DFT results

1. hexagonal TaCu (space group No. 194): vdW-DF2 unit cell volume 69.70 Å³, number of formula units Z 2, volume per atom 17.42 Å³
2. tetragonal Ba₂La₄As₃N₂ (space group No. 139): r2SCAN+rVV10 unit cell volume 616.0 Å³, number of atoms in the cell 22, volume per atom 28.00 Å³
3. Ga2Pt (space group P4/mmm): PBEsol cell volume V (Z = 1) 53.04 Å³, volume per atom 17.68 Å³
4. Mg3Zr (space group P4/mmm): r²SCAN unit cell volume 88.73 Å³, number of formula units Z 1